Calculated properties

When La2Pd2Te in P4/mbm is calculated with r²SCAN+rVV10, the shear modulus is 24.9 GPa, the E is 67.7 GPa, the Poisson's ratio ν is 0.36, the crystal density is 8.34 g/cc, the bulk modulus is 79.7 GPa and the universal anisotropic index is 0.28.
When rhombohedral Ba-Ni-Pd-Au compound Ba$_{6}$NiPd$_{2}$Au in R3 is calculated with r2SCAN meta-GGA, the shear modulus is 9.1 GPa, the E is 23.8 GPa, the Poisson's ratio ν is 0.30, the crystal density is 5.34 g/cc, the bulk modulus is 20.2 GPa and the universal anisotropic index is 0.24.
When orthorhombic strontium nickel silver arsenide Sr$_{2}$NiAgAs$_{4}$ in Amm2 is calculated with r2SCAN meta-GGA, the shear modulus is 25.3 GPa, the E is 67.7 GPa, the Poisson's ratio ν is 0.34, the crystal density is 6.11 g/cc, the bulk modulus is 69.5 GPa and the universal anisotropic index is 0.46.
When LaYGe2 in Amm2 is calculated with r2SCAN meta-GGA, the shear modulus is 46.6 GPa, the E is 116 GPa, the Poisson's ratio ν is 0.24, the crystal density is 6.19 g/cc, the bulk modulus is 74.4 GPa and the universal anisotropic index is 0.63.
When monoclinic Ti$_{3}$CN in C2/m is calculated with r2SCAN meta-GGA, the shear modulus is 132 GPa and the E is 323 GPa.
We ran r2SCAN meta-GGA on cubic nickel rhodium sulfide Ni$_{8}$RhS$_{8}$ in Fm$\bar{3}$m and found that its shear modulus is 51.6 GPa, its E is 136 GPa, its Poisson's ratio ν is 0.32, its crystal density is 5.51 g/cc, its bulk modulus is 125 GPa and its universal anisotropic index is 0.02.
When tetragonal zirconium nickel phosphide Zr$_{2}$Ni$_{3}$P$_{4}$ in P$\bar{4}$m2 is calculated with r2SCAN meta-GGA, the shear modulus is 79 GPa and the E is 207 GPa.
When monoclinic copper magnesium scandium sulfide CuMgScS$_{3}$ in P2$_{1}$/m is calculated with r2SCAN meta-GGA, the shear modulus is 21.6 GPa, the E is 59.0 GPa, the Poisson's ratio ν is 0.36, the crystal density is 3.54 g/cc, the bulk modulus is 71.9 GPa and the universal anisotropic index is 8.8.